DFT results

Task: estimate the PET-MAD-S 1.6+D3(BJ) (machine-learned potential) result for chalcopyrite magnesium silicon diphosphide.
Answer: volume of the unit cell 330.3 Å³, number of formula units Z 4 and volume per atom 20.64 Å³

Task: estimate the DFT-LDA result for hexagonal Ta3C2S (P63/mmc).
Answer: volume of the unit cell 144.7 Å³, number of atoms in the cell 12 and volume per atom 12.06 Å³

Task: estimate the PET-OMat-S (machine-learned potential) result for Mn4Co4Si3Ge (Pm).
Answer: volume of the unit cell 146.5 Å³, number of formula units Z 1 and volume per atom 12.20 Å³

Task: estimate the r²SCAN result for tetragonal La5In (P4/mmm).
Answer: volume of the unit cell (6 atoms) 211.4 Å³

Q: What does r²SCAN give for orthorhombic Ti2GaGe3 (Amm2)?
A: The volume of the unit cell (Z = 2) is 190.4 Å³.

Task: estimate the PET-OMat-S (machine-learned potential) result for orthorhombic Sn3GeTe4 (Pmmm).
Answer: volume of the unit cell (8 atoms) 251.4 Å³

Task: estimate the r2SCAN+rVV10 result for monoclinic AsNS2F6 (C2/m).
Answer: volume of the unit cell 302.5 Å³, number of formula units Z 2 and volume per atom 15.12 Å³

Task: estimate the r²SCAN result for monoclinic Ba2CN2BrI (Cm).
Answer: volume of the unit cell (Z = 2) 410.3 Å³

Q: What does MACE-MPA-0 (machine-learned potential) give for tetragonal Ta2Mn (I4/mcm)?
A: The volume of the unit cell (Z = 4) is 192.1 Å³.

Q: What does GGA-PBEsol give for tetragonal HfCo4Ge6 (I-42m)?
A: The volume of the unit cell (Z = 2) is 318.0 Å³.

Q: What does r2SCAN+rVV10 give for trigonal GdSiCl (P-3m1)?
A: The volume of the unit cell (6 atoms) is 138.7 Å³.

Task: estimate the r²SCAN result for Co3Ni3Pt2 (R3m).
Answer: volume of the unit cell (hexagonal axes) 295.1 Å³ and number of atoms in the cell 24

Task: estimate the GGA-PBE result for rock salt ytterbium(II) selenide.
Answer: volume of the unit cell (8 atoms) 205.8 Å³

Q: What does HSE give for MoNi5 (P-62m)?
A: The volume of the unit cell is 66.61 Å³ and the number of formula units Z is 1.

Q: What does mBEEF give for tetragonal TiNiAl2 (P4/mmm)?
A: The volume of the unit cell is 55.36 Å³ and the number of formula units Z is 1.

Q: What does r²SCAN give for Ca4NBiTe (Cmcm)?
A: The volume of the unit cell (Z = 4) is 743.2 Å³.

Task: estimate the r²SCAN result for cubic KBaSnNbO6 (F-43m).
Answer: volume of the unit cell 538.0 Å³ and number of atoms in the cell 40

Q: What does r2SCAN+U+rVV10 give for rhombohedral dicobalt titanate (R3m)?
A: The volume of the unit cell (hexagonal axes) is 450.2 Å³ and the number of formula units Z is 6.

Task: estimate the r²SCAN result for Sc7Al3 (Cmmm).
Answer: volume of the unit cell (20 atoms) 427.4 Å³ and volume per atom 21.37 Å³

Q: What does HSE12s give for tetragonal BeZnCuGaS4 (I-4)?
A: The volume of the unit cell is 285.8 Å³ and the number of formula units Z is 2.

Q: What does PET-OMat-S (machine-learned potential) give for hexagonal RhCu (P-6m2)?
A: The volume of the unit cell is 26.42 Å³ and the number of formula units Z is 1.

Q: What does PBE+D3(BJ) give for rhombohedral BiGaO3 (R3c)?
A: The volume of the unit cell (hexagonal axes, Z = 6) is 367.4 Å³ and the volume per atom is 12.25 Å³.

Q: What does GGA-PBE give for TaNbAl6 (P4/mmm)?
A: The volume of the unit cell is 128.0 Å³ and the number of atoms in the cell is 8.

Q: What does r²SCAN give for tetragonal Pt3PdCo4 (P4mm)?
A: The volume of the unit cell (Z = 1) is 105.7 Å³.

Q: What does r²SCAN give for cubic strontium zirconium trioxide (Pm-3m)?
A: The volume of the unit cell is 71.50 Å³ and the number of atoms in the cell is 5.

Q: What does PET-OMat-S (machine-learned potential) give for Sr3SeTe2 (Immm)?
A: The volume of the unit cell is 429.1 Å³, the number of atoms in the cell is 12 and the volume per atom is 35.76 Å³.

Task: estimate the GGA-PBEsol result for monoclinic In2Al2GaAs5 (C2).
Answer: volume of the unit cell 495.6 Å³ and number of formula units Z 2

Q: What does r²SCAN give for NaB2AsO6 (R-3)?
A: The volume of the unit cell (hexagonal axes, 30 atoms) is 291.6 Å³ and the volume per atom is 9.720 Å³.

Q: What does r²SCAN give for orthorhombic Ti4Si (Fmmm)?
A: The volume of the unit cell (Z = 24) is 1972 Å³.

Task: estimate the HSE06+D3(BJ) result for Ta2AgCl12 (P-1).
Answer: volume of the unit cell (Z = 1) 374.4 Å³

Q: What does r2SCAN+rVV10 give for AgPbBr3 (R3c)?
A: The volume of the unit cell (hexagonal axes) is 934.5 Å³ and the number of atoms in the cell is 30.

Task: estimate the rVV10 result for orthorhombic GeS (Pnma).
Answer: volume of the unit cell (8 atoms) 178.0 Å³